Within r²SCAN with HSE06 band edges, Al substituting for Ti in pre-perovskite PbTiO3 (in the growth that favours it most) (remark: further charges may be stable) is found to have a formation energy in the -1 charge state with the Fermi level at the valence band maximum of 2.01 eV.

Within r²SCAN with HSE06 band edges, a Mg vacancy in tilasite (CaMg(AsO4)F) (in the growth that favours it most) is found to have a formation energy in the -2 charge state with the Fermi level at the valence band maximum of 8.88 eV.

Within r²SCAN with HSE06 band edges, interstitial H in wolframite-type ScTaO4 (in the growth that favours it most) (remark: further charges may be stable) is found to have a formation energy in the +1 charge state with the Fermi level at the valence band maximum of -2.36 eV and a formation energy in the -1 charge state with the Fermi level at the valence band maximum of 6.94 eV.

Within r²SCAN+rVV10 with HSE06 band edges, a native Al interstitial in tetragonal CaAl2Te4 (No. 125) (in the growth that favours it most) (remark: further charges may be stable) is found to have a formation energy in the +3 charge state with the Fermi level at the valence band maximum of 0.30 eV, a formation energy in the +2 charge state with the Fermi level at the valence band maximum of 0.15 eV, a formation energy in the +1 charge state with the Fermi level at the valence band maximum of 0.43 eV and a formation energy in the 0 charge state with the Fermi level at the valence band maximum of 2.39 eV.

An Al vacancy in monoclinic Al2Se3 (No. 9) (site 4a at 0 0.08 0, in the growth that favours it most) was studied in r²SCAN+rVV10 with HSE06 band edges (remark: further charges may be stable), where its formation energy in the 0 charge state with the Fermi level at the valence band maximum equals 2.07 eV, its formation energy in the -1 charge state with the Fermi level at the valence band maximum equals 2.47 eV, its formation energy in the -2 charge state with the Fermi level at the valence band maximum equals 4.28 eV and its formation energy in the -3 charge state with the Fermi level at the valence band maximum equals 6.52 eV.

Within r²SCAN with HSE06 band edges, a S vacancy in changchengite (BiIrS) (in the growth that favours it most) (remark: further charges may be stable) is found to have a formation energy in the 0 charge state with the Fermi level at the valence band maximum of 2.29 eV and a formation energy in the -1 charge state with the Fermi level at the valence band maximum of 3.47 eV.

Within r²SCAN with HSE06 band edges, Ti substituting for Ta in monoclinic Ca4Ta2O9 (No. 14) (site 4e at 0.33 0.51 0.16, in the growth that favours it most) is found to have a formation energy in the +2 charge state with the Fermi level at the valence band maximum of -0.73 eV, a formation energy in the +1 charge state with the Fermi level at the valence band maximum of 0.19 eV, a formation energy in the 0 charge state with the Fermi level at the valence band maximum of 1.60 eV, a formation energy in the -1 charge state with the Fermi level at the valence band maximum of 2.77 eV and a formation energy in the -2 charge state with the Fermi level at the valence band maximum of 8.08 eV.

Interstitial H in Mg3(BO3)2 (Pnnm) (in the growth that favours it most) was studied in r²SCAN with HSE06 band edges, where its formation energy in the +1 charge state with the Fermi level at the valence band maximum equals -1.63 eV and its formation energy in the -1 charge state with the Fermi level at the valence band maximum equals 7.32 eV.

Interstitial H in monoclinic InGa2Te3 (No. 12) (in the growth that favours it most) was studied in r²SCAN+rVV10 with HSE06 band edges, where its formation energy in the +1 charge state with the Fermi level at the valence band maximum equals 0.73 eV, its formation energy in the 0 charge state with the Fermi level at the valence band maximum equals 2.13 eV and its formation energy in the -1 charge state with the Fermi level at the valence band maximum equals 2.57 eV.

Within r²SCAN with HSE06 band edges, a Mo vacancy in tetragonal Al2MoO6 (No. 136) (in the growth that favours it most) is found to have a formation energy in the -6 charge state with the Fermi level at the valence band maximum of 23.01 eV.

A Sb vacancy in tetragonal Ga2SbAs (No. 122) (in the growth that favours it most) was studied in r²SCAN+rVV10 with HSE06 band edges, where its formation energy in the -3 charge state with the Fermi level at the valence band maximum equals 4.16 eV.

O substituting for P in monoclinic Zn2Ge2AsP3 (No. 5) (site 2b at 0 0.76 0.5, in the growth that favours it most) was studied in r²SCAN with HSE06 band edges, where its formation energy in the +1 charge state with the Fermi level at the valence band maximum equals 1.37 eV, its formation energy in the 0 charge state with the Fermi level at the valence band maximum equals 2.34 eV and its formation energy in the -1 charge state with the Fermi level at the valence band maximum equals 2.71 eV.

Within r²SCAN with HSE06 band edges, antisite N on the In sublattice in cubic InN (No. 216) (in equilibrium with the phases into which the crystal would decompose) is found to have a formation energy in the +2 charge state with the Fermi level at the valence band maximum of 4.90 eV, a formation energy in the +1 charge state with the Fermi level at the valence band maximum of 5.35 eV and a formation energy in the 0 charge state with the Fermi level at the valence band maximum of 5.81 eV.

Within r²SCAN with HSE06 band edges, a B vacancy in rhombohedral KZn2(BO3)Cl2 (No. 155) (in the growth that favours it most) is found to have a formation energy in the -3 charge state with the Fermi level at the valence band maximum of 15.15 eV.

Within r²SCAN with HSE06 band edges, In substituting for Cd in orthorhombic Cu2CdSnSe2S2 (No. 42) (in the growth that favours it most) is found to have a formation energy in the +1 charge state with the Fermi level at the valence band maximum of -0.33 eV and a formation energy in the 0 charge state with the Fermi level at the valence band maximum of 0.51 eV.

Within r²SCAN with HSE06 band edges, a native O interstitial in orthorhombic Zn2SnO4 (No. 65) (in the growth that favours it most) (remark: further charges may be stable) is found to have a formation energy in the 0 charge state with the Fermi level at the valence band maximum of 2.94 eV, a formation energy in the -1 charge state with the Fermi level at the valence band maximum of 5.42 eV and a formation energy in the -2 charge state with the Fermi level at the valence band maximum of 7.46 eV.